Calculated properties

ZnSn2O5 [Cmcm], electrons by r2SCAN+SOC => thermopower at 600 K for a doping level of 1e+18 cm⁻³ -406 uV/K, thermopower at 600 K for a doping level of 1e+19 cm⁻³ -216 uV/K, thermopower at 600 K for a doping level of 1e+20 cm⁻³ -71 uV/K
Lu3NbO7 [P-1], holes by r2SCAN+SOC => thermopower at 600 K for a doping level of 1e+18 cm⁻³ 758 uV/K, thermopower at 600 K for a doping level of 1e+19 cm⁻³ 560 uV/K, thermopower at 600 K for a doping level of 1e+20 cm⁻³ 362 uV/K, thermopower at 600 K for a doping level of 1e+21 cm⁻³ 173 uV/K
monoclinic Cu2SiS3, electron carriers by HSE06+SOC => thermopower at 600 K for a doping level of 1e+18 cm⁻³ -552 uV/K, thermopower at 600 K for a doping level of 1e+19 cm⁻³ -363 uV/K, thermopower at 600 K for a doping level of 1e+20 cm⁻³ -223 uV/K, thermopower at 600 K for a doping level of 1e+21 cm⁻³ -121 uV/K
cesium chlorate [R3m], electron carriers by r2SCAN+SOC => thermopower at 600 K for a doping level of 1e+18 cm⁻³ -706 uV/K, thermopower at 600 K for a doping level of 1e+19 cm⁻³ -508 uV/K, thermopower at 600 K for a doping level of 1e+20 cm⁻³ -313 uV/K, thermopower at 600 K for a doping level of 1e+21 cm⁻³ -142 uV/K
Sn2Sb2Te4S [P-3m1], p-type carriers by r2SCAN+SOC (remark: The undoped crystal's own electrons and holes change the coefficient by 10 μV/K or more up to 10¹⁸ per cm³ at 300 K, up to 10¹⁹ at 600 K and up to 10²⁰ at 900 K, and the second set's often at heavier doping and lower temperature too. Those values hang on the gap, and on giving electrons and holes the same relaxation time. r2SCAN usually makes a gap too narrow. HSE06 gives these bands a gap of 0.11 eV) => thermopower at 600 K for a doping level of 1e+18 cm⁻³ 94 uV/K, thermopower at 600 K for a doping level of 1e+19 cm⁻³ 246 uV/K, thermopower at 600 K for a doping level of 1e+20 cm⁻³ 187 uV/K, thermopower at 600 K for a doping level of 1e+21 cm⁻³ 67 uV/K
LiAgV2O4F4 [P2/c], holes by HSE06+SOC (remark: The holes are so heavy that they may hop rather than move in bands, which the calculation assumes) => thermopower at 600 K for a doping level of 1e+18 cm⁻³ 875 uV/K, thermopower at 600 K for a doping level of 1e+19 cm⁻³ 676 uV/K, thermopower at 600 K for a doping level of 1e+20 cm⁻³ 478 uV/K, thermopower at 600 K for a doping level of 1e+21 cm⁻³ 281 uV/K
InGeSe3 [P-31m], p-type carriers by HSE06+SOC => thermopower at 600 K for a doping level of 1e+18 cm⁻³ 674 uV/K, thermopower at 600 K for a doping level of 1e+19 cm⁻³ 476 uV/K, thermopower at 600 K for a doping level of 1e+20 cm⁻³ 279 uV/K, thermopower at 600 K for a doping level of 1e+21 cm⁻³ 100 uV/K
HfS2 [R-3m], electrons by r2SCAN+SOC (remark: The undoped crystal's own electrons and holes change the coefficient by 10 μV/K or more up to 10¹⁸ per cm³ at 900 K, and the second set's often at heavier doping and lower temperature too. Those values hang on the gap, and on giving electrons and holes the same relaxation time. r2SCAN usually makes a gap too narrow. HSE06 gives these bands a gap of 1.75 eV) => thermopower at 600 K for a doping level of 1e+18 cm⁻³ -638 uV/K, thermopower at 600 K for a doping level of 1e+19 cm⁻³ -440 uV/K, thermopower at 600 K for a doping level of 1e+20 cm⁻³ -248 uV/K, thermopower at 600 K for a doping level of 1e+21 cm⁻³ -91 uV/K
Ba3CaGe2O8 [P-3m1], electron carriers by r2SCAN+SOC => thermopower at 600 K for a doping level of 1e+18 cm⁻³ -472 uV/K, thermopower at 600 K for a doping level of 1e+19 cm⁻³ -277 uV/K, thermopower at 600 K for a doping level of 1e+20 cm⁻³ -109 uV/K
FeSi-type PtGa, p-type carriers by r2SCAN+SOC (remark: The undoped crystal's own electrons and holes change the coefficient by 10 μV/K or more up to 10²¹ per cm³ at 300 K, up to 10²¹ at 600 K and up to 10²¹ at 900 K, and the second set's often at heavier doping and lower temperature too. Those values hang on the overlap, and on giving electrons and holes the same relaxation time. HSE06 gives these bands no gap) => thermopower at 600 K for a doping level of 1e+18 cm⁻³ 30 uV/K, thermopower at 600 K for a doping level of 1e+19 cm⁻³ 30 uV/K, thermopower at 600 K for a doping level of 1e+20 cm⁻³ 30 uV/K, thermopower at 600 K for a doping level of 1e+21 cm⁻³ 31 uV/K
anti-Ruddlesden-Popper Sr4P2O [I4/mmm], p-type carriers by HSE06+SOC => thermopower at 600 K for a doping level of 1e+18 cm⁻³ 699 uV/K, thermopower at 600 K for a doping level of 1e+19 cm⁻³ 501 uV/K, thermopower at 600 K for a doping level of 1e+20 cm⁻³ 305 uV/K, thermopower at 600 K for a doping level of 1e+21 cm⁻³ 128 uV/K
LaAgO2 [P6_3/mmc], electron carriers by HSE06+SOC => thermopower at 600 K for a doping level of 1e+18 cm⁻³ -675 uV/K, thermopower at 600 K for a doping level of 1e+19 cm⁻³ -477 uV/K, thermopower at 600 K for a doping level of 1e+20 cm⁻³ -282 uV/K, thermopower at 600 K for a doping level of 1e+21 cm⁻³ -110 uV/K
KAg2PS4 [I-42m], p-type carriers by HSE06+SOC => thermopower at 600 K for a doping level of 1e+18 cm⁻³ 529 uV/K, thermopower at 600 K for a doping level of 1e+19 cm⁻³ 334 uV/K, thermopower at 600 K for a doping level of 1e+20 cm⁻³ 170 uV/K, thermopower at 600 K for a doping level of 1e+21 cm⁻³ 94 uV/K
strontium disulfate [P-1], electron carriers by r2SCAN+SOC => thermopower at 600 K for a doping level of 1e+18 cm⁻³ -526 uV/K, thermopower at 600 K for a doping level of 1e+19 cm⁻³ -330 uV/K, thermopower at 600 K for a doping level of 1e+20 cm⁻³ -150 uV/K
Zn2Pt3O8 [C2/m], holes by r2SCAN+SOC => thermopower at 600 K for a doping level of 1e+18 cm⁻³ 728 uV/K, thermopower at 600 K for a doping level of 1e+19 cm⁻³ 530 uV/K, thermopower at 600 K for a doping level of 1e+20 cm⁻³ 335 uV/K, thermopower at 600 K for a doping level of 1e+21 cm⁻³ 159 uV/K
ScIn(BO3)2 [R-3], electron carriers by HSE06+SOC => thermopower at 600 K for a doping level of 1e+18 cm⁻³ -532 uV/K, thermopower at 600 K for a doping level of 1e+19 cm⁻³ -335 uV/K, thermopower at 600 K for a doping level of 1e+20 cm⁻³ -158 uV/K, thermopower at 600 K for a doping level of 1e+21 cm⁻³ -83 uV/K
Ca4MgAl2Si3O14 [P1], p-type carriers by HSE06+SOC (remark: The holes are so heavy that they may hop rather than move in bands, which the calculation assumes) => thermopower at 600 K for a doping level of 1e+18 cm⁻³ 741 uV/K, thermopower at 600 K for a doping level of 1e+19 cm⁻³ 543 uV/K, thermopower at 600 K for a doping level of 1e+20 cm⁻³ 343 uV/K, thermopower at 600 K for a doping level of 1e+21 cm⁻³ 134 uV/K
GaAl(BO3)2 [R-3], p-type carriers by r2SCAN+SOC => thermopower at 600 K for a doping level of 1e+18 cm⁻³ 813 uV/K, thermopower at 600 K for a doping level of 1e+19 cm⁻³ 615 uV/K, thermopower at 600 K for a doping level of 1e+20 cm⁻³ 418 uV/K, thermopower at 600 K for a doping level of 1e+21 cm⁻³ 231 uV/K
InAsSe [Pnma], electron carriers by r2SCAN+SOC (remark: The undoped crystal's own electrons and holes change the coefficient by 10 μV/K or more up to 10¹⁸ per cm³ at 900 K, and the second set's often at heavier doping and lower temperature too. Those values hang on the gap, and on giving electrons and holes the same relaxation time. r2SCAN usually makes a gap too narrow. HSE06 gives these bands a gap of 1.22 eV) => thermopower at 600 K for a doping level of 1e+18 cm⁻³ -469 uV/K, thermopower at 600 K for a doping level of 1e+19 cm⁻³ -275 uV/K, thermopower at 600 K for a doping level of 1e+20 cm⁻³ -112 uV/K
Ba2BiO4 [P1], electron carriers by HSE06+SOC => thermopower at 600 K for a doping level of 1e+18 cm⁻³ -517 uV/K, thermopower at 600 K for a doping level of 1e+19 cm⁻³ -407 uV/K, thermopower at 600 K for a doping level of 1e+20 cm⁻³ -215 uV/K, thermopower at 600 K for a doping level of 1e+21 cm⁻³ -50 uV/K
RbNdTa2O7 [P4/mmm], electrons by HSE06 => thermopower at 600 K for a doping level of 1e+18 cm⁻³ -534 uV/K, thermopower at 600 K for a doping level of 1e+19 cm⁻³ -336 uV/K, thermopower at 600 K for a doping level of 1e+20 cm⁻³ -147 uV/K, thermopower at 600 K for a doping level of 1e+21 cm⁻³ -39 uV/K
alpha-zinc chloride, p-type carriers by r2SCAN+SOC => thermopower at 600 K for a doping level of 1e+18 cm⁻³ 778 uV/K, thermopower at 600 K for a doping level of 1e+19 cm⁻³ 579 uV/K, thermopower at 600 K for a doping level of 1e+20 cm⁻³ 383 uV/K, thermopower at 600 K for a doping level of 1e+21 cm⁻³ 199 uV/K
RbBiSiS4 [P2_1/c], electron carriers by HSE06+SOC => thermopower at 600 K for a doping level of 1e+18 cm⁻³ -619 uV/K, thermopower at 600 K for a doping level of 1e+19 cm⁻³ -421 uV/K, thermopower at 600 K for a doping level of 1e+20 cm⁻³ -225 uV/K, thermopower at 600 K for a doping level of 1e+21 cm⁻³ -55 uV/K
SrCuSbTe3 [P2_1/m], electron carriers by HSE06+SOC => thermopower at 600 K for a doping level of 1e+18 cm⁻³ -485 uV/K, thermopower at 600 K for a doping level of 1e+19 cm⁻³ -290 uV/K, thermopower at 600 K for a doping level of 1e+20 cm⁻³ -123 uV/K, thermopower at 600 K for a doping level of 1e+21 cm⁻³ -45 uV/K
3R-copper scandium oxide, electron carriers by HSE06+SOC => thermopower at 600 K for a doping level of 1e+18 cm⁻³ -670 uV/K, thermopower at 600 K for a doping level of 1e+19 cm⁻³ -472 uV/K, thermopower at 600 K for a doping level of 1e+20 cm⁻³ -279 uV/K, thermopower at 600 K for a doping level of 1e+21 cm⁻³ -118 uV/K
CoSi3P3 [P2_1], p-type carriers by r2SCAN+SOC (remark: The undoped crystal's own electrons and holes change the coefficient by 10 μV/K or more up to 10¹⁸ per cm³ at 900 K, and the second set's often at heavier doping and lower temperature too. Those values hang on the gap, and on giving electrons and holes the same relaxation time. r2SCAN usually makes a gap too narrow) => thermopower at 600 K for a doping level of 1e+18 cm⁻³ 735 uV/K, thermopower at 600 K for a doping level of 1e+19 cm⁻³ 536 uV/K, thermopower at 600 K for a doping level of 1e+20 cm⁻³ 339 uV/K, thermopower at 600 K for a doping level of 1e+21 cm⁻³ 146 uV/K
Sr2AgAuO4 [C2/m], electron carriers by r2SCAN+SOC => thermopower at 600 K for a doping level of 1e+18 cm⁻³ -719 uV/K, thermopower at 600 K for a doping level of 1e+19 cm⁻³ -520 uV/K, thermopower at 600 K for a doping level of 1e+20 cm⁻³ -323 uV/K, thermopower at 600 K for a doping level of 1e+21 cm⁻³ -139 uV/K
bismuth arsenate [P2_1/c], p-type carriers by r2SCAN+SOC => thermopower at 600 K for a doping level of 1e+18 cm⁻³ 765 uV/K, thermopower at 600 K for a doping level of 1e+19 cm⁻³ 566 uV/K, thermopower at 600 K for a doping level of 1e+20 cm⁻³ 368 uV/K, thermopower at 600 K for a doping level of 1e+21 cm⁻³ 174 uV/K
Mg3Ga2Se6 [R3], electron carriers by r2SCAN+SOC => thermopower at 600 K for a doping level of 1e+18 cm⁻³ -416 uV/K, thermopower at 600 K for a doping level of 1e+19 cm⁻³ -225 uV/K, thermopower at 600 K for a doping level of 1e+20 cm⁻³ -80 uV/K
Sr2BN2Cl [Pnma], holes by r2SCAN+SOC => thermopower at 600 K for a doping level of 1e+18 cm⁻³ 767 uV/K, thermopower at 600 K for a doping level of 1e+19 cm⁻³ 569 uV/K, thermopower at 600 K for a doping level of 1e+20 cm⁻³ 371 uV/K, thermopower at 600 K for a doping level of 1e+21 cm⁻³ 177 uV/K
PtSnS4 [C2/m], p-type carriers by r2SCAN+SOC => thermopower at 600 K for a doping level of 1e+18 cm⁻³ 649 uV/K, thermopower at 600 K for a doping level of 1e+19 cm⁻³ 451 uV/K, thermopower at 600 K for a doping level of 1e+20 cm⁻³ 256 uV/K, thermopower at 600 K for a doping level of 1e+21 cm⁻³ 88 uV/K
RbAsF6 [R-3], holes by HSE06+SOC (remark: The holes are so heavy that they may hop rather than move in bands, which the calculation assumes) => thermopower at 600 K for a doping level of 1e+18 cm⁻³ 920 uV/K, thermopower at 600 K for a doping level of 1e+19 cm⁻³ 722 uV/K, thermopower at 600 K for a doping level of 1e+20 cm⁻³ 524 uV/K, thermopower at 600 K for a doping level of 1e+21 cm⁻³ 326 uV/K